CsSO3F [P2_1/c, no. 14]
functional: r²SCAN
electron mass (at 5° from [101]): 0.50 m_e
electron mass (along b): 0.54 m_e
electron mass (at 6° from [10−1]): 0.56 m_e

HgZr(AsO4)2 [C2/m]
functional: r²SCAN
electron mass (at 9° from [101]): 0.49 m_e
electron mass (along b): 0.75 m_e
electron mass (at 18° from [10−1]): 0.92 m_e